Simulation summary

Bi4Rh2Ca3 (C2/m) by r2SCAN+rVV10 → elastic tensor component C44 10.7 GPa, elastic tensor component C55 12.9 GPa, elastic tensor component C66 31.7 GPa, elastic tensor component C15 2.5 GPa, elastic tensor component C25 5.8 GPa, elastic tensor component C35 -5.5 GPa
Al3PdLa (I4mm) by DFT-r2SCAN → elastic tensor component C11 152 GPa, elastic tensor component C12 44.7 GPa, elastic tensor component C13 69.9 GPa, elastic tensor component C33 144 GPa, elastic tensor component C44 51.2 GPa, elastic tensor component C66 47.3 GPa
NbSbO4 (P-1) by DFT-r2SCAN → elastic tensor component C24 -16.0 GPa, elastic tensor component C25 -1.4 GPa, elastic tensor component C26 0.7 GPa, elastic tensor component C34 -1.3 GPa, elastic tensor component C35 -1.6 GPa, elastic tensor component C36 -4.6 GPa
Ag3RhHf2 (P4mm) by DFT-r2SCAN → elastic tensor component C11 168 GPa, elastic tensor component C12 158 GPa, elastic tensor component C13 110 GPa, elastic tensor component C33 211 GPa, elastic tensor component C44 65.7 GPa, elastic tensor component C66 108 GPa
CsSbCl4 (C2/m) by r2SCAN+rVV10 → elastic tensor component C11 26.1 GPa, elastic tensor component C12 8.2 GPa, elastic tensor component C13 11.9 GPa, elastic tensor component C22 37.0 GPa, elastic tensor component C23 9.1 GPa, elastic tensor component C33 28.6 GPa
CoSi (P2_1/c) by DFT-r2SCAN → elastic tensor component C11 454 GPa, elastic tensor component C12 153 GPa, elastic tensor component C13 150 GPa, elastic tensor component C22 453 GPa, elastic tensor component C23 163 GPa, elastic tensor component C33 325 GPa
Zn6PtRh (Pmm2) by DFT-r2SCAN → elastic tensor component C11 250 GPa, elastic tensor component C12 91.9 GPa, elastic tensor component C13 106 GPa, elastic tensor component C22 244 GPa, elastic tensor component C23 103 GPa, elastic tensor component C33 189 GPa
Cu3Al2Se6 (I-42d) by DFT-r2SCAN → elastic tensor component C11 57.7 GPa, elastic tensor component C12 42.5 GPa, elastic tensor component C13 36.6 GPa, elastic tensor component C33 58.4 GPa, elastic tensor component C44 20.7 GPa, elastic tensor component C66 30.3 GPa
Sc5Sb3S (P6_3/mcm) by DFT-r2SCAN → elastic tensor component C11 178 GPa, elastic tensor component C12 59.5 GPa, elastic tensor component C13 42.9 GPa, elastic tensor component C33 133 GPa, elastic tensor component C44 46.9 GPa
C14H6K2O18Tb2 (P-1) by r2SCAN+rVV10 → elastic tensor component C24 0.2 GPa, elastic tensor component C25 0.0 GPa, elastic tensor component C26 3.1 GPa, elastic tensor component C34 3.6 GPa, elastic tensor component C35 13.8 GPa, elastic tensor component C36 0.2 GPa
GaCu2AgS4 (Pmn2_1) by DFT-r2SCAN → elastic tensor component C44 16.1 GPa, elastic tensor component C55 20.2 GPa, elastic tensor component C66 15.1 GPa
Ni6FeAs (P4/mmm) by DFT-r2SCAN → elastic tensor component C11 285 GPa, elastic tensor component C12 161 GPa, elastic tensor component C13 151 GPa, elastic tensor component C33 270 GPa, elastic tensor component C44 91.7 GPa, elastic tensor component C66 106 GPa
Sc4Ge2Sb (I-42d) by DFT-r2SCAN → elastic tensor component C11 151 GPa, elastic tensor component C12 44.4 GPa, elastic tensor component C13 44.8 GPa, elastic tensor component C33 170 GPa, elastic tensor component C44 41.9 GPa, elastic tensor component C66 36.5 GPa
Ga3RuSr (C2/m) by DFT-r2SCAN → elastic tensor component C11 135 GPa, elastic tensor component C12 52.4 GPa, elastic tensor component C13 61.0 GPa, elastic tensor component C22 159 GPa, elastic tensor component C23 44.6 GPa, elastic tensor component C33 180 GPa
MnLaSbO6 (P312) by r2SCAN+U → elastic tensor component C11 272 GPa, elastic tensor component C12 128 GPa, elastic tensor component C13 99.2 GPa, elastic tensor component C33 189 GPa, elastic tensor component C44 59.9 GPa, elastic tensor component C15 25.3 GPa
K2S2O8 (P-1) by DFT-r2SCAN → elastic tensor component C11 43.4 GPa, elastic tensor component C12 18.9 GPa, elastic tensor component C13 15.4 GPa, elastic tensor component C22 25.0 GPa, elastic tensor component C23 14.0 GPa, elastic tensor component C33 55.1 GPa